DFT results

Pt3In2 (P63/mmc), (10-10) surface, terminated by half a plane of In, with 4 Pt beneath / r²SCAN / shift of the outer In atoms toward the vacuum, relative to the slab midplane -0.09 Å
Pnma NiGe(011) on a Pmc21 InGaN2(110) [wurtzite (10-10)] substrate / r2SCAN+rVV10 (remark: this method failed a lab check: work of separation) / work of separation W_sep 2.21 J/m2
Ca5Ta4O15 (P-3c1), conduction-band electrons / HSE06+SOC / S at carrier concentration 1e+18 cm⁻³ and T = 300 K -547 μV K⁻¹ / S at carrier concentration 1e+19 cm⁻³ and T = 300 K -350 μV K⁻¹ / S at carrier concentration 1e+20 cm⁻³ and T = 300 K -166 μV K⁻¹ / S at carrier concentration 1e+21 cm⁻³ and T = 300 K -104 μV K⁻¹
Sn6SbSe3S2 (C2/m) / r2SCAN+rVV10 / abs(CQ) for S 1.95 MHz / frequency of the uppermost S NQR line 1.03 MHz
BaSr3Ge2 (Pmc21) / r²SCAN / average volume per atom 35 Å^3/atom
NdMn2Si2 (I4/mmm), (001) surface, terminated by half a plane of Nd, with Si beneath / r²SCAN / γ_surf 1.6 J/m2
Tl4HgCl6 (P4/mnc) / r2SCAN+rVV10 / closest Hg–Cl contact distance 2.42 Å / closest Tl–Cl contact distance 3.12 Å
AgNb2Se2S4 (C2/m) / r2SCAN+rVV10 / ε2^inter(3 eV) 7.0 / ε2^inter(5 eV) 12
orthorhombic lithium indium diselenide, Mg substitutional on In (Mg_In) / r2SCAN+rVV10 with HSE06 band edges / number of unpaired electrons (q = +1) 0.00 / number of unpaired electrons (q = 0) 1 / number of unpaired electrons (q = -1) 0.00
Ba3PtO4 (I4/mmm) / r²SCAN / E_f -2.3 eV atom⁻¹
Pd5IrAg2 (P2/m) / HSE / lowest optical phonon frequency at Γ (imaginary shown as negative) 56.61 cm^-1
HfMo2N2 (Immm) / PET-OMAD-S (machine-learned potential) / Hill shear modulus 90.21 GPa / Young's modulus (Voigt–Reuss–Hill average) 244.5 GPa / VRH Poisson's ratio 0.355 / longitudinal sound velocity vl (polycrystalline) 5.966 km s⁻¹ / shear sound speed (polycrystalline) 2.828 km s⁻¹ / θD from elastic constants 416.9 K